DFT results

| compound | symmetry | method | result |
|---|---|---|---|
| tetragonal Zn2NCl | #115 | r²SCAN+rVV10 | net moment per formula unit 0.00 μB |
| monoclinic Na3Mn2SbO6 | #12 | rMS-RPBEl | magnetic moment 0.00 μB/formula unit |
| Ga2Al7 | R-3m | DFT-r2SCAN | magnetic moment 0.00 μB per formula unit |
| Ag3NiCl8 | C2/m | r²SCAN+U+rVV10 | magnetic moment 0.00 μB/formula unit |
| MgCl2 | P-62m | vdW-DF-cx | magnetic moment per formula unit 0.00 μB |
| orthorhombic ScFeSi | #62 | DFT-r2SCAN | total spin moment per formula unit 0.00 μB |
| antiperovskite Fe3PdN | - | DFT-r2SCAN | magnetic moment 8.78 μB per formula unit |
| tetragonal ZrP2S6 | #84 | r²SCAN+D4 | total spin moment 0.00 μB per formula unit |